Simulation summary

With PBEsol, we obtain for monoclinic ordered Si$_{0.5}$Ge$_{0.5}$N$_2$ (P2$_1$/c) a ΔH$_{mix}$ relative to SiN$_2$ (Pa-3) and GeN$_2$ (Pa-3) of 13.22 meV/atom.